Simulation summary

Formula & Space group & Case & expt. & Functional & Result \\
\hline
3C-SiC & - & temperature: 300 & thermal conductivity 4.9 W/(cm K), or 490 W/(m K) (β), thermal conductivity 490 W/(m K) (β (3C), single crystal, 300 K) & Boltzmann equation in PET-MAD, on a structure that the potential relaxed and DFT didn't & relative coherence contribution to the lattice thermal conductivity at 300 K (BTE, machine-learned potential) 1.19 %; 4ph share of the total scattering rate of heat-carrying phonons at 300 K (phonon BTE with an ML potential) 1.8 %; phonon MFP at 50% of cumulative κ$_{L}$ at 300 K from the Boltzmann transport equation with an MLIP 531.8 nm; lattice thermal conductivity κ$_{a}$ at 300 K (Boltzmann transport, ML potential) 471.87 W m⁻¹ K⁻¹; lattice thermal conductivity κ$_{b}$ at 300 K from BTE calculations with an ML potential 471.87 W m⁻¹ K⁻¹; c-axis lattice thermal conductivity at 300 K from the Boltzmann transport equation with a machine-learned potential 471.87 W m⁻¹ K⁻¹ \\
Au$_{4}$GeBi$_{2}$S & I4/mmm, No. 139 & - & - & HSE06 hybrid DFT & calculated E$_{gap}$ 0.00 eV \\